According to PBE, rocksalt SrS has a bulk modulus K of 49 GPa. As measured, it has a bulk modulus of 58 GPa.
According to r²SCAN, La2WO6 (P212121) has a density ρ of 6.92 g/cc, a signed distance to the hull of all other phases (positive above) of -43 meV per atom and an E_coh of 6.93 eV per atom.
According to r²SCAN, HfS (P63/mmc) has a formation energy of -1.39 eV per atom.
According to PBE, NaOH (P212121) has a density ρ of 1.87 g/cc and an E_coh of 3.46 eV per atom. In the lab, NaOH (Cmcm) shows a density of 2.03 g/cm³ and a cohesive energy of 999.75 kJ/mol (298 K).
At the EAM (force field) level, delta-Al3Ni2 (under 6 GPa pressure) shows a volume of 12.9 Å^3/atom.
According to r2SCAN, of the electrons alone, at long wavelengths, halite (NaCl) has a refractive index of 1.552 and a birefringence of 0.000. In the lab, it shows a refractive index of 1.544 (halite, cubic, at 589 nm).
According to HSE06+D3(BJ)-ATM, CdZn3S2Se2 (P3m1) (under 4 GPa pressure) has a computed band gap of 1.88 eV.
According to r²SCAN, Li2SrSiO4 (P3121) has a magnetic moment of 0.00 μB/atom.
According to r²SCAN, YMnB4 (Pbam) has a density ρ of 5.33 g/cc, a signed distance to the hull of all other phases (positive above) of -57 meV per atom, an E_coh of 6.01 eV per atom and a density of states at the Fermi level of 0.26 per eV per atom.
At the PBE level, spinel MgV2O4 (Fd-3m) shows a computed band gap of 0.13 eV.
At the HSE06 level, Ga3AsTe2Br2 (P3m1) shows a computed smallest direct band-gap energy E_g,dir of 1.65 eV.
According to r²SCAN, La2Pt3Zn14 (R-3m) has a density ρ of 9.39 g/cc, an E_coh of 2.88 eV per atom and a density of states at the Fermi level of 0.38 per eV per atom.
According to r²SCAN, Ba3Co2Si2F4 (I4/mmm) has a max. atomic moment of 0.98 Bohr magnetons, a μ_0M of 0.11 T, an absolute value of the spin polarization at E_F of 12 % and a magnetic energy difference ΔE = E_other − E_FM (lowest-energy other order) of 0.0 meV per magnetic atom.
According to PBE, LaCoGe (P213) has a magnetic moment of 0.00 μB/atom.
According to PBE, Ti2VH6 (I4/mmm) has a bulk modulus K of 152 GPa.
At the PET-OMAD, Reuss's bound at 300 K (on a structure that the potential relaxed and DFT didn't) level, Hf6CoBi2 (P-62m) shows a Reuss bulk modulus at 300 K from a machine-learning interatomic potential of 88 GPa.